When a-Si$_{28.2}$Y$_{5.8}$Al$_{4.6}$O$_{39.9}$N$_{21.5}$ is calculated with a learned potential, the mass density (ρ) is 3.100 g/cm3, the atom density is 78.691 atoms/nm³ and the ⟨CN_cation⟩ is 4.384.

When a (001) slab of MoCoNi$_{2}$ intermetallic (approximately 8 Å in thickness, {0001}-oriented with respect to the parent hexagonal axes) is calculated with PBEsol, the work function φ is 5.2 eV.

When Mn(N$_{2}$H$_{5}$)$_{2}$(SO$_{4}$)$_{2}$ (P-1, triclinic) is calculated with r²SCAN+U+rVV10, the second-order elastic constant C$_{44}$ is 10.9 GPa, the second-order elastic constant C$_{55}$ is 17.2 GPa, the second-order elastic constant C$_{66}$ is 32.8 GPa, the second-order elastic constant C$_{14}$ is -1.5 GPa, the second-order elastic constant C$_{15}$ is 1.3 GPa and the second-order elastic constant C$_{16}$ is -8.7 GPa.

We ran r2SCAN on Sr$_{4}$Al$_{6}$O$_{12}$Te sodalite and found that its bulk modulus −V(∂P/∂V) is 87.5 GPa.

We ran r2SCAN on SrIr2Al5 (Immm) and found that its worst-axis ρ$_{0λ}$ is 18.3 ×10⁻¹⁶ Ω m².

We ran r2SCAN on PdPt$_{8}$Al$_{2}$ intermetallic (C2/m, monoclinic) and found that its lightness (L*) is 85, its a* coordinate in CIELAB color space is 0.00, its CIELAB yellow-blue coordinate b* is 5 and its CIE 1976 a,b chroma is 5.

We ran BLYP on TaMoRuRh5 (Pmm2) (on the lattice of TaMoRuCo5) and found that its N(E) within ~0.2 eV of E$_{F}$ is 0.473 states/eV per atom.

We ran r²SCAN+rVV10 on Ag$_{2}$PoSe$_{3}$ (C2/c, monoclinic) and found that its worst-axis ρ$_{0λ}$ is 213 ×10⁻¹⁶ Ω m².

When Bi$_{2}$InS$_{4}$Cl (C2/m, monoclinic) is calculated with r²SCAN+rVV10 and r²SCAN, the electron Fröhlich coupling constant is 1.01, the electron polaron binding energy E$_{p}$ is 28 meV, the conduction-band polaron mass is 0.33 m_e and the average energy of the polar longitudinal-optic modes is 28 meV.

We ran derived from DFT (r²SCAN) on the indium sulfide In$_{2}$S$_{3}$ (Cc, monoclinic) and found that its r2SCAN mean-field band gap underlying one-shot GW is 1.54 eV.

We ran r²SCAN+rVV10 with HSE06 band edges on OsSi(110) (P2$_{1}$3) with an InSb(110) (F-43m) overlayer and found that its valence-band offset (InSb minus OsSi) is -0.60 eV and its conduction-band offset (InSb minus OsSi) is -1.31 eV.

We ran r²SCAN+rVV10 on the manganese titanium selenide Mn$_{2}$TiSe$_{3}$ (Pm, monoclinic) and found that its second-order elastic constant C$_{11}$ is 62.5 GPa, its second-order elastic constant C$_{12}$ is 17.6 GPa, its second-order elastic constant C$_{13}$ is 26.5 GPa, its second-order elastic constant C$_{22}$ is 91.8 GPa, its second-order elastic constant C$_{23}$ is 31.7 GPa and its second-order elastic constant C$_{33}$ is 85.9 GPa.

We ran r²SCAN+SOC on holes in Rb$_{3}$IO$_{5}$ (Cmcm, orthorhombic) (remark: The holes are so heavy that they may hop rather than move in bands, which the calculation assumes) and found that its Seebeck coefficient (1e+18 cm⁻³ doping, 300 K) is 759 μV/K, its Seebeck coefficient (1e+19 cm⁻³ doping, 300 K) is 561 μV/K, its Seebeck coefficient (1e+20 cm⁻³ doping, 300 K) is 363 μV/K and its Seebeck coefficient (1e+21 cm⁻³ doping, 300 K) is 172 μV/K.

When the rhodium vanadium sulfide RhVS$_{3}$ (Pnma, orthorhombic) is calculated with r²SCAN+rVV10, the calculated density is 5.00 g/cm3, the decomposition energy ΔE$_{d}$ (compound minus competing phases) is 91 meV per atom and the E$_{coh}$ is 4.86 eV atom⁻¹.

We ran r²SCAN, with independent particles on full-Heusler Co$_{2}$FeIn and found that its film extinction coefficient at 248 nm is 1.85 and its refractive index n of the film at 248 nm is 1.92.

We ran r²SCAN+rVV10 on Ce$_{4}$FeBi$_{2}$ intermetallic (I4/mmm, tetragonal) and found that its lightness (L*) is 73, its a* coordinate in CIELAB color space is -2, its CIELAB yellow-blue coordinate b* is -2 and its CIE 1976 a,b chroma is 3.

We ran r²SCAN+rVV10 on In$_{2}$SiS$_{3}$ (P-1, triclinic) and found that its maximum phonon frequency is 578 cm⁻¹, its highest LO phonon frequency at Γ is 578 cm⁻¹, its centroid of the phonon DOS is 195 cm⁻¹, its Debye temp. (from avg. phonon frequency) is 374 K, its widest gap in the phonon density of states is 87 cm⁻¹ and its zero-point energy is 36.2 meV per atom.

When FeIr$_{3}$ intermetallic (Cmmm, orthorhombic) is calculated with r2SCAN, the 3d-projected local density of states at the Fermi level per eV per iron atom is 0.69 and the 5d-projected local density of states at the Fermi level per eV per iridium atom is 0.73.

When La2Rh3IrAs4 (P-4m2) is calculated with r2SCAN, the La 5d PDOS per atom integrated over occupied states is 2.2, the centroid of the occupied La 5d PDOS (E$_{F}$ = 0) is -2.83 eV, the La 4f PDOS per atom integrated over occupied states is 0.2, the centroid of the occupied La 4f PDOS (E$_{F}$ = 0) is -1.97 eV, the Rh 4d PDOS per atom integrated over occupied states is 8.2 and the centroid of the occupied Rh 4d PDOS (E$_{F}$ = 0) is -2.99 eV.

When a missing O atom (V$_\text{O}$) in barium hafnium oxide Ba$_{4}$Hf$_{3}$O$_{10}$ (I4/mmm, tetragonal) (Wyckoff 4e, x = 0, y = 0, z = 0.07) is calculated with HSE06 (remark: further charges may be stable), the ε(+2/+1) − E$_{v}$ is 3.35 eV, the E$_{c}$ − ε(+2/+1) is 1.84 eV, the ε(+1/0) − E$_{v}$ is 4.28 eV and the E$_{c}$ − ε(+1/0) is 0.91 eV.

When a film of CuTe(001) (Pmmn) on Ga$_{2}$AsP(100) (P-4m2) [zincblende (110)], lattice match 2 is calculated with r²SCAN+rVV10, the shortest nearest-neighbor distance across the interface is 3.21 Å and the potential step due to the interface dipole is -0.417 eV.

When amorphous Hf0.8Y0.2O1.38N0.35 on 4H-SiC is calculated with r²SCAN with hybrid band edges (remark: a learned potential made the glass), the hole injection barrier is 1.186 eV.

We ran r²SCAN+rVV10 on a-Hf$_{12}$Al$_{9.1}$La$_{8.3}$Ti$_{6.9}$O$_{63.8}$ (remark: a learned potential made the glass) and found that its mass density (ρ) is 6.26 g/cm3.

We ran r²SCAN+rVV10 with HSE06 band edges on ZnTe(110) (F-43m) with a ScAlO$_{3}$(001) (Pnma) overlayer and found that its valence-band offset (ScAlO$_{3}$ minus ZnTe) is -2.83 eV and its conduction-band offset (ScAlO$_{3}$ minus ZnTe) is 1.67 eV.

We ran an estimate of the branch point (r²SCAN) on Ba2Zn3As2O2 (I4/mmm) and found that its branch-point energy E$_{BP}$ above the valence-band edge is 0.36 eV.

We ran HSE06 on Mn$_{2}$Fe$_{3}$ intermetallic (Fmmm, orthorhombic) (remark: doubtful: it relaxed to a cell whose proportions differ from the given one's by over 8%) and found that its cell volume per atom is 15 Å^3/atom.

We ran r²SCAN+rVV10 on the sodium tin sulfide Na$_{4}$Sn$_{3}$S$_{8}$ (C2/c, monoclinic) and found that its net spin moment is 0.0 μ_B/atom.

We ran r²SCAN+rVV10 on the calcium lanthanum indium nitride CaLa$_{2}$InN (P4/mmm, tetragonal) and found that its EFG V$_{zz}$ (N) is 1.98 ×10²¹ V/m², its N-site field-gradient asymmetry parameter is 0.00, its modulus of the nitrogen nuclear quadrupole coupling e²Qq/h is 0.978 MHz and its highest nuclear quadrupole resonance frequency of nitrogen is 0.734 MHz.

We ran r²SCAN+rVV10 on La$_{3}$BiO$_{4}$Br$_{4}$ (Pmm2, orthorhombic) and found that its m$_{e}$* is 1.20 m_e.

When the barium aluminum silicide BaAl$_{2}$Si$_{2}$ (Pnma, orthorhombic) is calculated with r2SCAN, the shear modulus is 40.9 GPa, the elastic modulus (E) is 101 GPa, the Poisson coefficient is 0.23, the calculated density is 3.51 g/cm3, the bulk modulus −V(∂P/∂V) is 61.7 GPa and the universal anisotropic index is 0.14.

We ran r2SCAN on the barium silicide BaSi$_{2}$ (P6/mmm, hexagonal) and found that its small-sphere absorption in water over the 400–700 nm range is 23 μm²/μm³ and its small-sphere absorption in water over the 700–1350 nm range is 7.7 μm²/μm³.

When Mg6In2Sn (P42/mnm) is calculated with r2SCAN, the bulk modulus K is 45 GPa.